Computed values

F7 In3 Zr1 [P1]; r2SCAN+rVV10; elastic modulus c44: 16.1 GPa; elastic modulus c55: 18.1 GPa; elastic modulus c66: 16.4 GPa; elastic modulus c14: 4.4 GPa; elastic modulus c15: 1.5 GPa; elastic modulus c16: -4.3 GPa
Cl1 Er1 H2 O2 [P2_1/m]; r2SCAN+rVV10; Er RMS displacement per axis at 0 K: 0.032 Å; O RMS displacement per axis at 0 K: 0.056 Å; H RMS displacement per axis at 0 K: 0.138 Å; Cl RMS displacement per axis at 0 K: 0.056 Å
Gd3GaO [Pm-3m], -2.4% uniaxial strain along [001]; DFT (PBEsol) (remark: not the ground state); lowest optical phonon frequency at Γ (imaginary shown as negative): 93.45 cm^-1
O1 Sn1 [Pmn2_1], negative charge carriers (e⁻); HSE06 + SOC; maximum power factor per unit relaxation time (PF/τ) for Seebeck magnitudes ≥ 100 μV/K at 300 K: 3.6 ×10¹⁰ W/(m K² s); maximum power factor per unit relaxation time (PF/τ) for Seebeck magnitudes ≥ 100 μV/K at 600 K: 26 ×10¹⁰ W/(m K² s)
Fe1 Ge1 O1 [Amm2]; r2SCAN meta-GGA; logarithmic derivative of the magnetic moment with respect to volume: 0.40; bulk modulus B: 94.2 GPa
Ca1 Cu1 O2 [P4/mmm]; Meep, on r2SCAN+U with the gap of HSE06; extinction ratio of the wire-grid polariser at a wavelength of 248 nm: 11.0 dB; wire-grid transmission for the passed polarisation at 248 nm: 59 %
MgCu2SnSe4 [I-4]; DFT (PBEsol); formation energy: -0.49 eV/atom
cuprite Cu2O, interstitial hydrogen adjacent to interstitial hydrogen (H_i–H_i); HSE06 hybrid DFT; total magnetic moment in charge state +1: 1 μB; total magnetic moment in charge state 0: 0 μB
Mg2AgGa2Al2 [C2/m]; r2SCAN meta-GGA (remark: metallic, and in good metals electrons carry most of the heat); B/G: 4.23; longitudinal wave velocity: 4.17 km s⁻¹; transverse sound velocity: 1.77 km s⁻¹; average speed of sound: 2.00 km s⁻¹; TD: 222 K; minimum lattice thermal conductivity: 0.60 W m⁻¹ K⁻¹
Ir4 La2 Mn1 P3 [P-4m2]; r2SCAN meta-GGA; Mn quadrupolar coupling constant CQ (absolute value): 12.2 MHz; highest nuclear quadrupole resonance frequency of manganese: 3.65 MHz
SnZr3SeTe7 [Pm]; r2SCAN+D3(BJ); lowest optical phonon frequency at Γ (imaginary shown as negative): 19.82 cm^-1
diamond cubic Si, substitutional phosphorus atom adjacent to interstitial hydrogen (P_Si–H_i); r2SCAN meta-GGA; transition level (2+/0) above Ev: -0.07 eV